Calculated properties

When PuRbCs2O5 (Immm) is calculated with DFT (r2SCAN), the nearest-neighbour Pu–O distance is 1.93 Å, the nearest-neighbour Cs–O distance is 3.03 Å and the nearest-neighbour Rb–O distance is 3.18 Å.

When In3CuBa (I4mm) is calculated with DFT (r2SCAN), the abs. cross section per particle volume (small sphere in water, 400–700 nm) is 16 μm²/μm³ and the abs. cross section per particle volume (small sphere in water, 700–1350 nm) is 6.3 μm²/μm³.

When a Pb-for-Ge substitution in rhombohedral germanium telluride (1 in 27) is calculated with r2SCAN+SOC (remark: doubtful: it includes the strain energy of another functional's geometry), the substitution energy E_sub is -0.6 eV.

We ran r2SCAN+U on V2TiO7 (C2) and found that its cell volume per atom is 12 Å^3/atom.

When C14H24FeKN8 (I4/m) is calculated with r2SCAN+rVV10, the net magnetization is 0.0 μ_B/atom.

When MnMoHf (Imma) is calculated with DFT (r2SCAN), the electric field gradient Vzz at Hf is -3.78 ×10²¹ V/m², the hafnium electric field gradient (EFG) asymmetry parameter is 0.10, the abs(CQ) for Hf is 308 MHz, the highest nuclear quadrupole resonance frequency of hafnium is 65.9 MHz, the electric field gradient Vzz at Mo is 7.75 ×10²¹ V/m² and the molybdenum electric field gradient (EFG) asymmetry parameter is 0.06.

We ran DFT (r2SCAN) on NaKSi2O5 (P21/c) (at 600 K) and found that its median phonon mean free path for heat conduction is 1.4 nm, its thermal-conductivity-weighted median phonon group velocity is 2.7 km s⁻¹ and its median heat-carrier lifetime is 0.79 ps.

When RhTi3N (Pm-3m) is calculated with DFT (r2SCAN), the unscreened intraband plasma energy is 4.32 eV, the first (lowest) plasmon energy is 12.35 eV, the solar absorptivity of the opaque material is 45 %, the VLT (10 nm film) is 21 % and the ⟨ε2^inter⟩ (800–2500 nm) is 26.

We ran r2SCAN+D3(BJ) on arsenic trioxide (As2O3) (P21/m) (remark: doubtful) and found that its effective mass of electrons is 1.57 m₀.

When an interstitial F atom complexed with an interstitial F atom in alpha-quartz silica is calculated with hybrid DFT (HSE06), the metastable (-1/-2) CTL above the VBM is 3.05 eV and the metastable (-1/-2) CTL below the CBM is 4.73 eV.

We ran DFT (r2SCAN) on ZnCa2Ge (P21/m) and found that its cell volume per atom is 25 Å^3/atom.

When a Sr-site vacancy in Sr2GeSe4 (Ama2) (site 4b at 0.25 0.19 0.45) is calculated with hybrid DFT (HSE06), the (0/-2) CTL above the VBM is 0.85 eV and the (0/-2) CTL below the CBM is 1.85 eV.

We ran r2SCAN+rVV10 on melt-quenched amorphous Si36.2Ca4.5O24.3N35 (remark: a learned potential made the glass) and found that its average Born effective charge of Ca is 2.44 e, its average Born effective charge of N is -2.26 e, its average Born effective charge of O is -1.94 e and its average Born effective charge of Si is 3.19 e.

When Au5Y (Cm) is calculated with DFT (r2SCAN), the CIELAB lightness L* is 79, the CIELAB a* is -1, the CIELAB b* (+ yellow, − blue) is -2 and the CIELAB chroma C* is 3.

We ran BLYP on LaLuSe3 (Pnma) and found that its cell volume per atom is 30 Å^3/atom.

In the lab, Cu2SiS3 (Cmc21) shows a thermal conductivity of 2.3 W/(m K) (high-temperature allotrope, polycrystal, 298 K). When Cu2SiS3 (Cmc21) is calculated with DFT-PBEsol, the lowest zone-center optical phonon frequency (negative if imaginary) is 67.45 1/cm, the directionally averaged lattice thermal conductivity κL at 300 K is 6.991 W/mK and the orientation-averaged phonon thermal conductivity at 300 K for isotopically pure material is 7.040 W/mK.

We ran r2SCAN+U on Ba4Co6F19 (C2) and found that its mean Bader basin volume V_Bader of Ba is 23.4 Å^3, its mean Bader basin volume V_Bader of Co is 9.6 Å^3 and its mean Bader basin volume V_Bader of F is 13.9 Å^3.

When Au4Ti3Zr (P4mm) is calculated with DFT (r2SCAN), the net magnetization is 0.0 μ_B/atom.

When Sn8Sr (I4/mmm) is calculated with DFT (r2SCAN), the ε2^inter(0.5 eV) is 130, the ε2^inter(0.75 eV) is 97, the ε2^inter(1 eV) is 76, the ε2^inter(1.25 eV) is 51, the ε2^inter(1.5 eV) is 43 and the ε2^inter(2 eV) is 34.

When NiAu6Ta (P4/mmm) is calculated with AM05, the density of states N(E) averaged over approximately EF ± 0.4 eV is 1.104 states/eV per atom.

When O vacancy in YNbO4 (C2/m) (site 4i at 0.13 0 0.97) is calculated with DD-RSH-CAM (remark: further charges may be stable; By its imaginary polar vibration the perfect crystal would distort at 0 K, and these numbers are for the undistorted form), the (+2/0) CTL above the VBM is 5.07 eV and the (+2/0) CTL below the CBM is 1.30 eV.

We ran rVV10 on chalcopyrite manganese germanium diphosphide (remark: in its own antiferromagnetic order) and found that its net magnetization is 0.0 μ_B/atom.

We ran r2SCAN+U on Pu2Cs3Br9 (P-3m1) and found that its energy above the ground-state hull is 24 meV atom⁻¹ and its ρ_calc is 4.74 g/cm³.

When Ga3Cu2Pd (Pmc21) is calculated with DFT (r2SCAN) (remark: metallic, and in good metals electrons carry most of the heat), the ratio of bulk to shear moduli (K/G) is 2.48, the longitudinal speed of sound is 4.51 km s⁻¹, the speed of sound (transverse waves) is 2.31 km s⁻¹, the Debye-averaged speed of sound is 2.59 km s⁻¹, the Debye temperature (ΘD) is 318 K and the minimum lattice thermal conductivity κ_min is 0.87 W/mK.

When the (100) face of BaBiO4B (Pnma) (terminated by BiO3B over O) is calculated with DFT (r2SCAN), the surface energy per unit area is 0.4 J/m2.

We ran r2SCAN shifted to the HSE06 gap on Na2GdTbO4 (I-4m2) and found that its RI (long-wavelength limit) is 1.85, its high-frequency dielectric constant ε∞ is 3.43, its index of refraction at 589 nm is 1.88, its birefringence Δn at long wavelengths is 0.033, its birefringence Δn at 589 nm is 0.034 and its Vd is 39.

When Ag2CeNa2S4 (C2/m) is calculated with r2SCAN shifted to the HSE06 gap, the RI (long-wavelength limit) is 2.46, the high-frequency dielectric constant ε∞ is 6.05, the index of refraction at 589 nm is 2.87, the birefringence Δn at long wavelengths is 0.320, the birefringence Δn at 589 nm is 0.720 and the direct absorption onset at α = 1 μm⁻¹ is 1.91 eV.

When Zn2HgMgS4 (R3m) (+1.2% biaxial strain in the (0001) plane) is calculated with PET-MAD-S 1.6+D3(BJ) (machine-learned potential), the lowest zone-center optical phonon frequency (negative if imaginary) is 27.86 1/cm.

We ran DFT (r2SCAN) on lithium pyrosilicate (Li6Si2O7) (P-421m) and found that its electric field gradient Vzz at Si is 3.54 ×10²¹ V/m² and its silicon electric field gradient (EFG) asymmetry parameter is 0.17.

When Ag5Sn (C2) is calculated with DFT (r2SCAN), the C44 is 24.1 GPa, the C55 is 25.3 GPa, the C66 is 14.1 GPa, the C15 is 0.9 GPa, the C25 is -0.8 GPa and the C35 is 0.1 GPa.

When Zr2N2S (P-3m1) (at 600 K) is calculated with DFT (r2SCAN), the median group velocity of heat-carrying phonons along the direction of highest thermal conductivity is 2.5 km s⁻¹ and the median phonon scattering time for heat-carrying modes in the direction of best heat conduction is 3.8 ps.

We ran DFT (r2SCAN) on Ga2RuCa (Pnma) and found that its abs(CQ) for Ru is 72.4 MHz, its highest nuclear quadrupole resonance frequency of ruthenium is 19.7 MHz, its electric field gradient Vzz at Ga is 12.5 ×10²¹ V/m², its gallium electric field gradient (EFG) asymmetry parameter is 0.49, its abs(CQ) for Ga is 51.8 MHz and its highest nuclear quadrupole resonance frequency of gallium is 26.9 MHz.